DFT results

Within DFT (r2SCAN), ScMnNi [Imma] is found to have a formation energy relative to the convex hull of 0.0 meV per atom, a cohesion energy of 4.32 eV atom⁻¹, a D(EF) of 0.57 per eV per atom, an unenhanced Sommerfeld coefficient γ of 3.99 mJ/(mol K²) and a theoretical density of 5.85 g/cm³.

rhombohedral Zr4C2Te [R-3m] was studied in DFT (r2SCAN), where its formation energy relative to the convex hull equals 104 meV per atom, its cohesion energy equals 6.59 eV atom⁻¹, its D(EF) equals 0.35 per eV per atom, its unenhanced Sommerfeld coefficient γ equals 5.74 mJ/(mol K²), its theoretical density equals 6.81 g/cm³ and its formation energy with SOC equals -0.835 eV atom⁻¹.

Within DFT (r2SCAN), monoclinic niobium tungsten boride Nb3WB4 [Pm] is found to have a formation energy relative to the convex hull of 0.0 meV per atom, a cohesion energy of 7.25 eV atom⁻¹, a D(EF) of 0.27 per eV per atom, an unenhanced Sommerfeld coefficient γ of 5.12 mJ/(mol K²), a theoretical density of 9.44 g/cm³ and a formation energy with SOC of -0.740 eV atom⁻¹.

HoNi5Si3 [Pnma] was studied in DFT (r2SCAN), where its formation energy relative to the convex hull equals 0.0 meV per atom, its D(EF) equals 0.43 per eV per atom, its unenhanced Sommerfeld coefficient γ equals 9.18 mJ/(mol K²) and its theoretical density equals 7.89 g/cm³.